Calculations on TaRuRhGe (space group I4̄m2) with DFT-r2SCAN yield a cell volume of 117.5 Å³ and a number of atoms in the cell of 8.
Calculations on Hf3Ga3Al2 (space group Pmmm) with mBEEF yield a unit cell volume (8 atoms) of 139.0 Å³.
With DFT-r2SCAN, we obtain for Y₅Cu₄Bi₃ (space group P3̄m1) a unit cell volume (12 atoms) of 297.4 Å³.
Calculations on Mn₃Al (space group Fm3̄m) with DFT-r2SCAN (remark: not the ground state; doubtful) yield a cell volume (Z = 4) of 210.5 Å³ and a volume per atom of 13.15 Å³.